Formula, Space group, Method, Result
tetragonal AlCuNi2, P4/mmm, MACE-MPA-0 (machine-learned potential), unit cell volume (4 atoms) 46.66 Å³
monoclinic CaO6SbTa, P2/c, HSE06, conventional cell volume 241.6 Å³; number of formula units Z 2; volume per atom 13.42 Å³
cubic Al2CuTc, Fm-3m, r2SCAN, unit cell volume 212.8 Å³; number of formula units Z 4
orthorhombic AlInZnZr, Pmmm, PET-OMat-S (machine-learned potential), cell volume V (4 atoms) 75.03 Å³; volume per atom 18.76 Å³